DFT results

ZnIn2Te4 (I-4) | r2SCAN + SOC | 600 K thermoelectric power (TEP) without doping: -435 μV/K | 900 K thermoelectric power (TEP) without doping: -230 μV/K
alpha-cadmium diphosphide | r2SCAN + SOC | Seebeck coefficient along a at zero doping and T = 900 K: 73 μV/K | thermoelectric power of the undoped crystal parallel to the b axis at 900 K: -114 μV/K | undoped thermopower at 900 K with ∇T along c: -281 μV/K
monoclinic PdSnS3 (C2/m, No. 12) | r2SCAN + SOC (remark: The undoped crystal's own electrons and holes change the coefficient by 10 μV/K or more up to 10¹⁸ per cm³ at 900 K, and the second set's often at heavier doping and lower temperature too. Those values hang on the gap, and on giving electrons and holes the same relaxation time. r2SCAN usually makes a gap too narrow. HSE06 gives these bands a gap of 1.97 eV) | thermopower S (undoped, best-conducting direction, 600 K): -646 μV/K | thermopower S (undoped, best-conducting direction, 900 K): -486 μV/K | undoped Seebeck coefficient along the second-best conducting direction at 600 K: -580 μV/K | undoped Seebeck coefficient along the second-best conducting direction at 900 K: -456 μV/K | intrinsic thermopower along the third most conductive direction at 900 K: 99 μV/K
tetragonal ordered ZnTe0.5S0.5 (P-4m2, No. 115) | r2SCAN + SOC | 600 K thermoelectric power (TEP) without doping: -498 μV/K | 900 K thermoelectric power (TEP) without doping: -340 μV/K